hexagonal As3GeIr3Rh3 [P-6m2, no. 187] | DFT-r2SCAN | total magnetic moment 0.00 μB per formula unit
tetragonal CaGa2Mg2 [I4/mmm, no. 139] | DFT-r2SCAN | magnetic moment per formula unit 0.00 μB
rhombohedral O6PbTa2 [R3m, no. 160] | DFT-r2SCAN | magnetic moment 0.00 μB/formula unit
tetragonal Fe2Sb [P4/nmm, no. 129] | N12 (remark: other calculations of this phase find no net moment) | total magnetic moment 3.94 μB/formula unit
rhombohedral N8Na4PaU3 [R-3m, no. 166] | DFT-r2SCAN | net moment per formula unit 1.00 μB
Y2Mn17C2 [P1] | DFT-r2SCAN | total magnetic moment 3.29 μB/formula unit
rhombohedral GaGdRh5 [R-3, no. 148] | PBE+U (remark: another spin order may be lower) | magnetic moment 7.1 μB per formula unit
tetragonal BaCrS2 [P4/nmm, no. 129] | DFT-PBE (remark: other calculations of this phase find no net moment) | net magnetic moment 3.96 μB per formula unit
Ca2MgH2O2 [I4/mmm] | r2SCAN+rVV10 | magnetic moment per formula unit 0.00 μB
CrCo3Ni [Cm] | mBEEF (remark: another spin order may be lower) | magnetic moment 7.82 μB/formula unit
tetragonal Co3IrMg4Sn4 [I-42m, no. 121] | DFT-r2SCAN (remark: doubtful: the cell isn't fully relaxed; another spin order may be lower) | net magnetic moment 1.84 μB/formula unit
tetragonal AsGaGe2Hg8Te16 [P-4, no. 81] | r2SCAN+rVV10 | magnetic moment 0.00 μB/formula unit
trigonal LiS4Ti2 [P-3m1, no. 164] | DFT-r2SCAN | net magnetic moment per formula unit 0.46 μB
Ti2TaSb [Ama2] | DFT-r2SCAN | magnetic moment per formula unit 1.66 μB
hexagonal GaYZn [P-6m2, no. 187] | DFT-r2SCAN | magnetic moment 0.00 μB/formula unit
trigonal Bi3MnO6 [P31c, no. 159] | PBE+U (remark: another spin order may be lower) | net moment 4.0 μB/formula unit
trigonal CoRu7W2 [P3m1, no. 156] | DFT-r2SCAN (remark: another spin order may be lower) | magnetic moment per formula unit 1.16 μB
triclinic BiO6RhRu [P1, no. 1] | r2SCAN+rVV10 | net magnetic moment 0.73 μB/formula unit
orthorhombic B2GdK3O6 [Pnnm, no. 58] | DFT-r2SCAN | magnetic moment per formula unit 7.00 μB
tetragonal Bi3ClO4 [P4/mmm, no. 123] | r2SCAN+rVV10 | total magnetic moment 0.00 μB per formula unit
Cs2SrMnI5Br [I4mm] | HSEsol (remark: another spin order may be lower) | total spin moment 5.0 μB/formula unit
tetragonal Ru2Si2Y [I4/mmm, no. 139] | DFT-r2SCAN | total spin moment per formula unit 0.00 μB
monoclinic Al3N4Sc [Cm, no. 8] | DFT-r2SCAN | net magnetic moment per formula unit 0.00 μB
tetragonal Ni2O4Zn [I41/amd, no. 141] | r2SCAN+U (remark: the magnetic order is undecided) | magnetic moment per formula unit 2.00 μB